Calculated properties

Cu2LaO2Te2Y (space group P4mm) was studied in r²SCAN+SOC, where its undoped Seebeck coefficient with scattering by density of states (900 K) equals 309 μV/K.
Within r²SCAN+SOC, Ag2Bi2O2SSe (space group P4mm) (remark: The undoped crystal's own electrons and holes change the coefficient by 10 μV/K or more up to 10¹⁸ per cm³ at 600 K and up to 10¹⁹ at 900 K, and the second set's often at heavier doping and lower temperature too. Those values, of which some even have their sign reversed, hang on the gap, and on giving electrons and holes the same relaxation time. r2SCAN usually makes a gap too narrow. HSE06 gives these bands a gap of 0.92 eV) is found to have a undoped Seebeck coefficient with scattering by density of states (300 K) of -874 μV/K, a undoped Seebeck coefficient with scattering by density of states (600 K) of -452 μV/K and a undoped Seebeck coefficient with scattering by density of states (900 K) of -301 μV/K.
Within r²SCAN+SOC, Ba2GeP2 (space group P2_1/c) (remark: The undoped crystal's own electrons and holes change the coefficient by 10 μV/K or more up to 10¹⁸ per cm³ at 600 K and up to 10¹⁹ at 900 K, and the second set's often at heavier doping and lower temperature too. Those values, of which some even have their sign reversed, hang on the gap, and on giving electrons and holes the same relaxation time. r2SCAN usually makes a gap too narrow. HSE06 gives these bands a gap of 0.94 eV) is found to have a undoped Seebeck coefficient with scattering by density of states (600 K) of -353 μV/K and a undoped Seebeck coefficient with scattering by density of states (900 K) of -298 μV/K.
Within HSE06+SOC, AgScSrTe3 (space group P2_1/m) is found to have a undoped Seebeck coefficient with scattering by density of states (600 K) of 74 μV/K and a undoped Seebeck coefficient with scattering by density of states (900 K) of -48 μV/K.
Within r²SCAN+SOC, indium orthovanadate-V is found to have a undoped Seebeck coefficient with scattering by density of states (900 K) of 140 μV/K.
InAsSe3 (space group Cmc21) was studied in r²SCAN+SOC (remark: The undoped crystal's own electrons and holes change the coefficient by 10 μV/K or more up to 10¹⁸ per cm³ at 900 K, and the second set's often at heavier doping and lower temperature too. Those values hang on the gap, and on giving electrons and holes the same relaxation time. r2SCAN usually makes a gap too narrow. HSE06 gives these bands a gap of 1.12 eV), where its undoped Seebeck coefficient with scattering by density of states (600 K) equals -650 μV/K and its undoped Seebeck coefficient with scattering by density of states (900 K) equals -427 μV/K.
Within r²SCAN+SOC, BaSbSe2F (space group P-1) (remark: The undoped crystal's own electrons and holes change the coefficient by 10 μV/K or more up to 10¹⁸ per cm³ at 900 K, and the second set's often at heavier doping and lower temperature too. Those values hang on the gap, and on giving electrons and holes the same relaxation time. r2SCAN usually makes a gap too narrow. HSE06 gives these bands a gap of 1.77 eV) is found to have a undoped Seebeck coefficient with scattering by density of states (900 K) of -766 μV/K.
AlPd2SbZr2 (space group I-42d) was studied in HSE06+SOC, where its undoped Seebeck coefficient with scattering by density of states (600 K) equals -649 μV/K and its undoped Seebeck coefficient with scattering by density of states (900 K) equals -456 μV/K.